{"compound": "Co₄Ni₃Pd₈Pt", "space_group": "R3m, No. 160", "method": "PBEsol+DMFT", "Sommerfeld coefficient γ [mJ/(mol K²)]": 337.8}
{"compound": "AgBaTe₃Y", "space_group": "Cmcm, No. 63", "method": "GGA-PBEsol", "lowest optical phonon frequency at Γ (imaginary shown as negative) [cm-1]": 32.78, "average linear thermal expansion coefficient at 300 K [ppm/K]": 16.76, "Grüneisen constant γ at 300 K": 1.518, "C_P(T = 300 K) [J/(mol K)]": 150.00, "S(298.15 K) [J/(mol K)]": 282.00}
{"compound": "vanadium(IV) sulfide (VS2)", "space_group": "R3̄m, No. 166", "system": "constrained to the NbS₂ lattice", "method": "PBEsol+DMFT", "Sommerfeld coefficient γ [mJ/(mol K²)]": 18.480}
{"compound": "O₁₂S₃Sn₂", "space_group": "R3̄, No. 148", "method": "r²SCAN+rVV10", "constant-volume heat capacity (Cv, 50 K) [J/(mol K)]": 63, "constant-volume heat capacity (Cv, 100 K) [J/(mol K)]": 131, "constant-volume heat capacity (Cv, 200 K) [J/(mol K)]": 218, "constant-volume heat capacity (Cv, 298 K) [J/(mol K)]": 274, "constant-volume heat capacity (Cv, 600 K) [J/(mol K)]": 362, "constant-volume heat capacity (Cv, 1000 K) [J/(mol K)]": 398}
{"compound": "O₄SbSc", "space_group": "I4̄m2, No. 119", "method": "r²SCAN, quasi-harmonic to first order, at constant pressure, with the electrons' part, if any", "heat capacity at constant pressure at 300 K (r2SCAN) [J/(mol K)]": 109.8}
{"compound": "Ca2IrC", "space_group": "P4/mmm", "method": "r2SCAN meta-GGA", "convex hull distance ΔE_hull [meV per atom]": 49, "E_coh per atom [eV atom⁻¹]": 5.05, "electronic DOS g(E_F) [per eV per atom]": 0.44, "band value of the electronic specific heat coefficient [mJ/(mol K²)]": 4.16, "ρ_calc [g/cm3]": 4.74, "formation energy per atom including spin-orbit coupling [eV atom⁻¹]": -0.318}
{"compound": "CoGeSm", "space_group": "P4/nmm, No. 129", "method": "PBEsol+DMFT", "Sommerfeld coefficient γ [mJ/(mol K²)]": 10.170}
{"compound": "CdCuInMgSe₄", "space_group": "I4̄, No. 82", "method": "r²SCAN+rVV10, harmonic", "first phonon band gap edge ratio from r2SCAN (upper/lower, 1 when there is no gap)": 1.03, "vibrational zero-point energy at the r²SCAN level [meV per atom]": 27.5, "DFT (r2SCAN) vibrational entropy at T = 298 K [J/(mol K)]": 308.8}